Computed values

At the DFT-r2SCAN level, Al2B (aluminum boride) in P-3m1, No. 164 shows a unit cell volume (Z = 2) of 75.37 Å³. According to DFT-PBEsol, LaScAsTe in R3m has a unit cell volume (hexagonal axes, 12 atoms) of 312.9 Å³ and a volume per atom of 26.08 Å³.